Simulation summary

At the DFT (r2SCAN) level, Ba2CaAu [P4mm] shows a formation energy of -0.4 eV per atom.
According to DFT (r2SCAN), orthorhombic PdZn2 [Cmcm, #63] has a formation energy of -0.4 eV per atom.
According to hybrid DFT (HSE06), tetragonal LiCa2RuO6 [I4/m, #87] has a formation energy of -1.7 eV per atom.
At the DFT (PBEsol) level, WPdPt [Cmcm] shows a formation energy of -0.3 eV per atom.
According to DFT (r2SCAN), monoclinic CuBSSe [Cc, #9] has a formation energy of -0.3 eV per atom.
According to r²SCAN+rVV10, rhombohedral Mg3S8 [R-3, #148] has a formation energy of -0.8 eV per atom.
At the DFT (r2SCAN) level, hexagonal Y6AlSb2 [P-62m, #189] shows a formation energy of -0.8 eV per atom.
According to DFT (r2SCAN), cubic Zr2IrZn [Fm-3m, #225] has a formation energy of -0.6 eV per atom.
According to DFT (r2SCAN), monoclinic Li4PbTiO6 [C2, #5] has a formation energy of -2.2 eV per atom.
At the DFT (r2SCAN) level, trigonal NaY2NS2 [P-3m1, #164] shows a formation energy of -2.0 eV per atom.
According to PET-MAD-S 1.6 (machine-learned potential), rhombohedral BaZrP2 [R-3m, #166] has a formation energy of -1.4 eV per atom.
At the optPBE-vdW level, rhombohedral SbGaSe2Te [R3m, #160] (remark: doubtful: it includes the strain energy of another functional's geometry) shows a formation energy of -0.2 eV per atom.
At the DFT (r2SCAN) level, orthorhombic Nb2CoPt5 [Amm2, #38] shows a formation energy of -0.6 eV per atom.
According to DFT (r2SCAN), monoclinic La8GaAl2 [C2/m, #12] has a formation energy of -0.3 eV per atom.
According to hybrid DFT (HSE06), rhombohedral Cd4Be3S6Se [R3m, #160] (remark: doubtful: it includes the strain energy of another functional's geometry) has a formation energy of -0.8 eV per atom.
At the DFT (PBEsol) level, tetragonal NiCu2Pt [P4/mmm, #123] shows a formation energy of -0.1 eV per atom.
According to r²SCAN+rVV10, orthorhombic Zn3OF4 [Cmcm, #63] has a formation energy of -2.3 eV per atom.
According to r²SCAN+rVV10, monoclinic CmSeBr [P21/c, #14] has a formation energy of -2.0 eV per atom.
At the mBEEF level, hexagonal Hf5In [P-62m, #189] shows a formation energy of -0.1 eV per atom.
According to DFT (r2SCAN), a random substitutional alloy of Mo3Ge0.5Ga0.5 [Pm-3n, #223] has a formation energy of -0.2 eV per atom.
According to HSE06, corrected for spin-orbit coupling, monoclinic AuTeI [P21/c, #14] has a formation energy of -0.2 eV per atom.
According to DFT (r2SCAN), tetragonal Mn2ZnGa [P4/mmm, #123] has a formation energy of -0.2 eV per atom.
According to r²SCAN+rVV10, AgGa(SO4)2 [C2/m] has a formation energy of -1.5 eV per atom.
At the DFT (r2SCAN) level, monoclinic ordered In0.75Ga0.25Se0.75S0.25 [Cm, #8] (remark: doubtful: it includes the strain energy of another functional's geometry) shows a formation energy of -0.7 eV per atom.
At the DFT (r2SCAN) level, orthorhombic La2Zn [Pnma, #62] shows a formation energy of -0.2 eV per atom.
At the hybrid DFT (HSE06) level, rhombohedral ordered In0.75Ga0.25Sb0.25As0.75 [R3m, #160] shows a formation energy of -0.3 eV per atom.
At the hybrid DFT (HSE06) level, HfZrNi4 [P-3m1] shows a formation energy of -0.3 eV per atom.
At the DFT (r2SCAN) level, LaYTl2Te2S2 [P2/m] shows a formation energy of -1.5 eV per atom.
According to DFT (r2SCAN), Y3Cu2Zn4 [C2/m] has a formation energy of -0.4 eV per atom.
At the rev-vdW-DF2 level, tetragonal Zr4W [I4/m, #87] (remark: doubtful: it includes the strain energy of another functional's geometry) shows a formation energy of 0.0 eV per atom.
According to DFT (r2SCAN), hexagonal Sc4ZrN2 [P63/mmc, #194] has a formation energy of -1.2 eV per atom.
At the DFT (PBEsol) level, trigonal Hf3Co2NiSi3 [P3m1, #156] shows a formation energy of -0.5 eV per atom.